Formula & Symmetry & System & Functional & Remark & Result \\
\hline
LiTaRuSi & F$\bar{4}$3m & - & HSE06 & - & formation enthalpy -0.65 eV atom⁻¹ \\
(001)-oriented InSe$_{2}$ surface & C2/m & Se termination above In & r2SCAN+rVV10 & - & surface energy 0.15 J m-2 \\
Na$_{6}$MgBr$_{6}$Cl$_{2}$ & Fm$\bar{3}$m & - & r2SCAN+rVV10 & - & distance to the convex hull 21 meV per atom; cohesive energy E$_{c}$ 3.21 eV atom⁻¹; mass per unit volume 3.09 g/cm3 \\
CsCdCo2Cl8 & P-1 & - & r2SCAN+U+rVV10 & - & Cs 5p electron count per atom (filled states) 6.0; centroid of the occupied Cs 5p PDOS (E$_{VBM}$ = 0) -6.17 eV; Cd 4d electron count per atom (filled states) 10; centroid of the occupied Cd 4d PDOS (E$_{VBM}$ = 0) -7.00 eV; Co 3d electron count per atom (filled states) 7.1; centroid of the occupied Co 3d PDOS (E$_{VBM}$ = 0) -3.52 eV \\
Fe$_{5}$Co$_{2}$Ni$_{5}$ & C2/m & - & HSE06 & - & density of electronic states g(E) within roughly 0.4 eV on either side of the Fermi level 0.301 states/eV per atom; spin polarization near the Fermi level -32.36 %; largest local spin magnetic moment μ$_{spin}$ 3.321 μB \\
Sc$_{3}$ZrCu$_{2}$ & P4/mmm & +2.4% biaxial strain parallel to (001), zero out-of-plane strain & PET-OMat-S (machine-learned potential) & - & strain energy per atom 11.43 meV per atom; mean in-plane normal stress in the tension-positive convention 3.767 GPa \\
Y$_{3}$AuZn$_{2}$ & P4/mmm & - & MACE-MPA-0 (machine-learned potential) & - & lowest zone-centre optic mode frequency (negative when imaginary) 55.58 1/cm \\
La$_{2}$IrO$_{5}$ & I4/m & - & MACE-MPA-0 (machine-learned potential) & - & G$_{H}$ 46.59 GPa; polycrystalline Young's modulus (Hill) 123.9 GPa; elastic modulus C$_{11}$ 201.3 GPa; elastic modulus C$_{12}$ 102.8 GPa; elastic modulus C$_{13}$ 79.66 GPa; elastic modulus C$_{33}$ 174.6 GPa \\
Dion–Jacobson CsBa$_{2}$Ta$_{3}$O$_{10}$ & - & $\mathrm{Ba_{Cs}}$ center, optimal growth conditions for forming the defect & r2SCAN with HSE06 band edges & further charges may be stable & E$_{form}$ at the VBM (q = +1) -3.47 eV \\
Cs$_{2}$KAg$_{2}$F$_{7}$ & I4/mmm & - & r²SCAN & - & absorption cross section per unit volume of a small sphere in water from 400 to 700 nm 6.1 μm²/μm³; absorption cross section per unit volume of a small sphere in water from 700 to 1350 nm 44 μm²/μm³ \\
BaMg$_{4}$AuZn$_{2}$ & R$\bar{3}$m & - & r²SCAN & - & zz component of the Ba electric-field-gradient tensor in its principal axis system -4.89 ×10²¹ V/m²; electric field gradient asymmetry η at the barium nucleus 0.00; abs(C$_{Q}$) for Ba 27.9 MHz; highest NQR transition frequency for Ba 14.0 MHz; zz component of the Zn electric-field-gradient tensor in its principal axis system 1.42 ×10²¹ V/m²; electric field gradient asymmetry η at the zinc nucleus 0.00 \\
VAg2 & Immm & - & BEEF-vdW & not the ground state; doubtful & formation enthalpy 0.48 eV atom⁻¹ \\
Nb$_{4}$Ni$_{2}$N & Fd$\bar{3}$m & - & r²SCAN & - & absorption cross section per unit volume of a small sphere in water from 400 to 700 nm 10 μm²/μm³; absorption cross section per unit volume of a small sphere in water from 700 to 1350 nm 3.8 μm²/μm³ \\
tin monoxide (SnO) & Pbcm & negative charge carriers (e⁻) & r2SCAN+SOC & - & S (600 K, doping 1e+18 cm⁻³) -609 uV/K; S (600 K, doping 1e+19 cm⁻³) -412 uV/K; S (600 K, doping 1e+20 cm⁻³) -225 uV/K; S (600 K, doping 1e+21 cm⁻³) -81 uV/K \\
Ge$_{2}$ON$_{2}$ & Imm2 & - & r²SCAN & - & Fröhlich polaron constant α of conduction electrons 0.959; electron-polaron binding energy E$_{b}$ 76 meV; electron polaron effective mass 0.40 m_0; Fröhlich α (holes) 2.11; h⁺ polaron binding energy 169 meV; polaron-renormalised hole mass 2.3 m_0 \\
Sr$_{3}$AlAs$_{3}$ & Cmce & $\mathrm{C_{As}}$ center, 8f site at (0, 0.21, 0.4) & r2SCAN+rVV10 with HSE06 band edges & - & no. of unpaired electrons for defect charge 0 1; no. of unpaired electrons for defect charge -1 0.00 \\
C$_{2}$H$_{4}$N$_{2}$O$_{2}$ & P2$_{1}$/c & - & HSE06 & - & calculated smallest direct gap 3.29 eV; calculated fundamental gap including spin–orbit effects 3.21 eV \\
NaMg2InSe4 & I-42m & (100) surface, 6.2 Å film & HISS & - & calculated direct band gap 2.613 eV \\
Sc$_{5}$S$_{7}$ & C2/m & $\mathrm{Se_{S}}$ center (site 4 of 4), site fraction 1/21 & PBEsol & - & substitution energy 0.57 eV \\
Ga$_{2}$TeSe$_{2}$ & Cc & - & rev-vdW-DF2 & - & formation enthalpy -0.46 eV atom⁻¹ \\
BaPdAuGa$_{2}$ & P4/nmm & - & r²SCAN & - & Ga 4s electron count per atom (filled states) 1.4; Ga 4s-band center vs. E$_{F}$ (occupied states) -6.12 eV; Ga 4p electron count per atom (filled states) 2.3; Ga 4p-band center vs. E$_{F}$ (occupied states) -2.74 eV \\
LaAuTl$_{2}$ & I4/mmm & - & r2SCAN+rVV10 & - & formation enthalpy -0.55 eV atom⁻¹ \\
Ti$_{3}$C$_{2}$O & C2/m & - & r²SCAN & - & θ$_{D}$ from elastic constants 897.9 K \\
Ag$_{2}$GaAlO$_{4}$ & P$\bar{3}$m1 & $\mathrm{Ga_{Al}}$ center, in equilibrium with the host's decomposition products & r2SCAN with HSE06 band edges & - & formation energy ΔE$_{f}$ with the Fermi level at the center of the bandgap 0.05 eV \\